DFT results

According to r²SCAN, intermetallic SrBa2Zn2Ga2 (space group R-3m, no. 166) has a volume of the unit cell (hexagonal axes, 21 atoms) of 713.6 Å³.
According to DFT-LDA, antimony telluride (space group P2_1/m, no. 11) has a unit cell volume (10 atoms) of 332.9 Å³.
According to r2SCAN+rVV10, tantalum tungsten platinum sulfide (Ta11W3Pt2S2) (space group P4mm, no. 99) has a unit cell volume (Z = 1) of 303.1 Å³.
According to MACE-MPA-0 (machine-learned potential), SnGeS2 (space group R-3m, no. 166) has a volume of the unit cell (hexagonal axes) of 270.8 Å³, a number of formula units Z of 3 and a volume per atom of 22.57 Å³.
At the PBEsol+D3 level, SbNTe (space group P2_1/c, no. 14) shows a unit cell volume (Z = 4) of 364.2 Å³.
According to MACE-MPA-0 (machine-learned potential), molybdenum ruthenium iridium oxide (Mo2RuIrO8) (space group P2/m, no. 10) (remark: doubtful: it relaxed to a cell whose proportions differ from the given one's by over 8%) has a volume of the conventional unit cell of 139.0 Å³ and a number of formula units Z of 1.
At the MACE-MPA-0 (machine-learned potential) level, W3ZrGeSi4 (space group Cm) shows a conventional cell volume (18 atoms) of 269.7 Å³.
At the HSE level, strontium gallium silicide (SrGa2Si2) (space group P-3m1, no. 164) shows a unit cell volume (5 atoms) of 112.7 Å³.
At the GGA-PBEsol level, TaMoRhPt (space group Pmmm) shows a volume of the unit cell of 60.25 Å³ and a number of atoms in the cell of 4.
According to GGA-PBEsol, Ti4C3N (space group R-3m, no. 166) has a unit-cell volume (hexagonal axes, 24 atoms) of 234.2 Å³.
According to GGA-PBEsol, tantalum (space group Fm-3m, no. 225) has a unit cell volume of 72.95 Å³ and a number of atoms in the cell of 4.
At the r²SCAN level, rhenium rhodium cobalt silicide (ReRhCoSi) (space group F-43m, no. 216) shows a unit cell volume of 213.0 Å³, a number of atoms in the cell of 16 and a volume per atom of 13.31 Å³.
At the EAM (force field) level, intermetallic Co3NiTi2 (space group Amm2, no. 38) shows a unit cell volume of 156.9 Å³, a number of formula units Z of 2 and a volume per atom of 13.07 Å³.
According to r²SCAN, Ir2Al2Sr4SbAsO6 (space group Pc, no. 7) has a unit cell volume of 524.5 Å³ and a number of formula units Z of 2.
According to r2SCAN+rVV10, zinc neptunium bromide (ZnNpBr6) (space group P-31m, no. 162) has a cell volume (Z = 1) of 253.8 Å³.
According to PET-MAD-S 1.6 (machine-learned potential), NbC (space group F-43m) has a unit cell volume (Z = 4) of 113.0 Å³.
At the PBE+U level, lithium chromium niobium oxide (Li2Cr3NbO8) (space group Cc, no. 9) shows a unit cell volume (Z = 4) of 593.6 Å³.
According to GGA-PBEsol, intermetallic Pt5Ga (space group P-62m, no. 189) has a conventional cell volume (6 atoms) of 89.58 Å³ and a volume per atom of 14.93 Å³.
At the MACE-MPA-0 (machine-learned potential) level, TaLi2AsO6 (space group R-3, no. 148) shows a volume of the unit cell (hexagonal axes) of 299.9 Å³ and a number of formula units Z of 3.
According to GGA-PBEsol, indium gallium aluminum nitride (InGa3Al2N6) (space group P3m1, no. 156) has a unit cell volume of 140.5 Å³ and a number of formula units Z of 1.
At the MACE-MPA-0 (machine-learned potential) level, rhombohedral AlBiO3 shows a conventional cell volume (hexagonal axes) of 348.5 Å³ and a number of atoms in the cell of 30.
According to r2SCAN+D3(BJ), PdTeI2 (space group P2_1/m, no. 11) has a cell volume (8 atoms) of 246.2 Å³.
At the MACE-MPA-0 (machine-learned potential) level, LiNi2InF8 (space group I422) shows a cell volume V (Z = 2) of 272.9 Å³.
At the HSE level, Zn5MgS2Te4 (space group P3m1, no. 156) shows a cell volume V (Z = 1) of 318.7 Å³.